{"formula": "Ru2BH", "sg": "P3m1", "xc": "a learned potential, on a structure that the potential relaxed and DFT didn't", "MLIP-relaxed volume (no DFT relaxation) [Å^3/atom]": 8.87, "MLFF formation energy E_form of the MLFF-optimised structure without DFT re-optimisation [eV atom⁻¹]": -0.089, "machine-learned force field energy above the hull of competing phases (MLFF-optimised geometry, not optimised by DFT) [meV/atom]": 83}
{"formula": "Ca2YCu3O6", "sg": "C2/m", "xc": "a learned potential, on a structure that the potential relaxed and DFT didn't", "MLIP-relaxed volume (no DFT relaxation) [Å^3/atom]": 11.66, "MLFF formation energy E_form of the MLFF-optimised structure without DFT re-optimisation [eV atom⁻¹]": -2.179, "machine-learned force field energy above the hull of competing phases (MLFF-optimised geometry, not optimised by DFT) [meV/atom]": 81}
{"formula": "Li4BaTe2", "sg": "R-3m", "xc": "a learned potential, on a structure that the potential relaxed and DFT didn't", "MLIP-relaxed volume (no DFT relaxation) [Å^3/atom]": 24.74, "MLFF formation energy E_form of the MLFF-optimised structure without DFT re-optimisation [eV atom⁻¹]": -1.001, "machine-learned force field energy above the hull of competing phases (MLFF-optimised geometry, not optimised by DFT) [meV/atom]": 117}
{"formula": "Bi2GaO4Cl", "sg": "P4mm", "xc": "a learned potential, on a structure that the potential relaxed and DFT didn't", "MLIP-relaxed volume (no DFT relaxation) [Å^3/atom]": 21.96, "MLFF formation energy E_form of the MLFF-optimised structure without DFT re-optimisation [eV atom⁻¹]": -1.335, "machine-learned force field energy above the hull of competing phases (MLFF-optimised geometry, not optimised by DFT) [meV/atom]": 247}
{"formula": "Ca3Be3W2O12", "sg": "Ia-3d", "xc": "a learned potential, on a structure that the potential relaxed and DFT didn't", "MLIP-relaxed volume (no DFT relaxation) [Å^3/atom]": 10.40, "MLFF formation energy E_form of the MLFF-optimised structure without DFT re-optimisation [eV atom⁻¹]": -2.935, "machine-learned force field energy above the hull of competing phases (MLFF-optimised geometry, not optimised by DFT) [meV/atom]": 56}
{"formula": "ScZrGa", "sg": "P63/mmc", "xc": "a learned potential, on a structure that the potential relaxed and DFT didn't", "MLIP-relaxed volume (no DFT relaxation) [Å^3/atom]": 19.95, "MLFF formation energy E_form of the MLFF-optimised structure without DFT re-optimisation [eV atom⁻¹]": -0.459, "machine-learned force field energy above the hull of competing phases (MLFF-optimised geometry, not optimised by DFT) [meV/atom]": 47}
{"formula": "Lu2GeSe4", "sg": "Imma", "xc": "a learned potential, on a structure that the potential relaxed and DFT didn't", "MLIP-relaxed volume (no DFT relaxation) [Å^3/atom]": 25.26, "MLFF formation energy E_form of the MLFF-optimised structure without DFT re-optimisation [eV atom⁻¹]": -1.517, "machine-learned force field energy above the hull of competing phases (MLFF-optimised geometry, not optimised by DFT) [meV/atom]": 78}
{"formula": "Li2MgSn2", "sg": "I4mm", "xc": "a learned potential, on a structure that the potential relaxed and DFT didn't", "MLIP-relaxed volume (no DFT relaxation) [Å^3/atom]": 20.68, "MLFF formation energy E_form of the MLFF-optimised structure without DFT re-optimisation [eV atom⁻¹]": -0.263, "machine-learned force field energy above the hull of competing phases (MLFF-optimised geometry, not optimised by DFT) [meV/atom]": 92}